formula  symmetry  system  functional  remark  result
tetragonal AgNSeTh  P4/nmm  -  r²SCAN  -  calculated density 8.99 g/cm3; energy above the lowest-energy combination of other phases -21 meV atom⁻¹; atomization energy per atom 5.48 eV/atom
monoclinic rubidium thallium tungsten fluoride RbTl$_2$WF$_6$  C2/m  -  r2SCAN+U  -  m*$_{DOS}$ (electrons) 0.38 m_e; electron effective density of states (Nc) at 300 K 6e+18 cm⁻³; separation between the lowest conduction band and the next one of the same spin 1.54 eV; E$_{CBM}$(opposite spin) − E$_{CBM}$ 0.07 eV; hole mass 20 m_e; density of states effective mass of holes 11 m_e
non-crystalline indium-arsenic-selenium (17 at.% In, 48 at.% As and 35 at.% Se)  -  -  r2SCAN+rVV10  a learned potential made the glass; this method failed its lab check; its conductivities tend to be low  harmonic (Allen-Feldman) thermal conductivity at 600 K 0.172 W m⁻¹ K⁻¹
Rb4PuO5  I4  -  r2SCAN+U  -  number of 4p electrons per rubidium atom in filled states 5.9; mean energy of the filled rubidium 4p states measured from the valence band edge -10.39 eV; number of 6d electrons per plutonium atom in filled states 1.7; mean energy of the filled plutonium 6d states measured from the valence band edge -2.94 eV; number of 5f electrons per plutonium atom in filled states 4.7; mean energy of the filled plutonium 5f states measured from the valence band edge -1.95 eV
alpha-Mg3Bi2  P-3m1  (0001) surface, ending in Mg over Bi  r2SCAN+rVV10  -  computed band gap at the surface 0.26 eV
rhombohedral lanthanum lutetium oxide  R$\bar{3}$  -  r²SCAN  -  shear modulus G 49.7 GPa; Young's modulus 132 GPa; Poisson's coefficient ν 0.33; calculated density 7.75 g/cm3; K 126 GPa; A^U 0.48
wolframite-type manganese molybdate  -  -  Meep, on r2SCAN+U with the gap of HSE06  -  WGP extinction ratio at 193 nm 30.3 dB; TM transmittance of the wire-grid polarizer at 193 nm 29 %
tetragonal magnesium mercury beryllium selenide MgHg$_2$Be$_2$Se$_5$  I$\bar{4}$m2  -  HSE06  -  V/N 23.4 Å3/atom